Simulation summary

According to r2SCAN, HfTa2Fe3 (space group P4/mmm) has a magnetisation of 0.16 T and a spin polarisation at Fermi level of 7 %.
According to r²SCAN with spin–orbit coupling, holes in CaO2 (space group I4/mmm) has a Seebeck coefficient at 900 K (doping 1e+18 per cm³) of 861 μV/K, a Seebeck coefficient at 900 K (doping 1e+19 per cm³) of 663 μV/K, a Seebeck coefficient at 900 K (doping 1e+20 per cm³) of 465 μV/K and a Seebeck coefficient at 900 K (doping 1e+21 per cm³) of 269 μV/K.
According to PBEsol, monoclinic KO$_{3}$I (space group P2$_{1}$/m) (remark: without LO-TO splitting) has a top optical phonon of 773 cm-1.
According to r²SCAN+rVV10, a film of AuBr (001) on AlP (110) has a work of separation of 0.179 J/m², a shortest distance across of 3.32 Å and an interface dipole of -0.0613 eV.
According to r²SCAN+rVV10, orthorhombic RbAgSe$_{4}$ (space group P2$_{1}$2$_{1}$2$_{1}$) has an electrons per atom (filled shells, Rb 4p) of 6.0, a band centre from the valence band top (filled shells, Rb 4p) of -10.84 eV, an electrons per atom (filled shells, Ag 4d) of 9.8, a band centre from the valence band top (filled shells, Ag 4d) of -3.50 eV, an electrons per atom (filled shells, Se 4p) of 4.4 and a band centre from the valence band top (filled shells, Se 4p) of -2.88 eV.
According to HSE06, monoclinic Na$_{5}$InTe$_{3}$ (space group P2$_{1}$/c) has a calculated band gap of 2.34 eV.
At the r2SCAN level, TiNiPdPt (space group I-4m2) shows a net moment of 0.05 μB/atom.
According to r²SCAN with spin–orbit coupling, hexagonal CaCrGe$_{3}$ (space group P6$_{3}$/mmc) has a magnetic anisotropy constant of 0.28 MJ/m³ and a magnetic anisotropy energy of 0.16 meV per magnetic atom.
According to r²SCAN+U+rVV10, CrTiF8 (space group C2/c) has a density of 3.43 g/cm³ and an energy above competing phases of 12 meV/atom.
According to r²SCAN+U, RbKMnF6 (space group F-43m) has an energy of formation of -2.93 eV/atom.
According to SevenNet-l3i5 (machine-learned potential), monoclinic Y$_{2}$Pt$_{2}$Ga$_{3}$ (space group C2/m) has a volume of 19.4 Å³/atom.
At the HSE06 level, tetragonal Sr$_{2}$PtZn$_{4}$Ge$_{3}$ (space group P$\bar{4}$m2) shows a calculated band gap of 0.00 eV.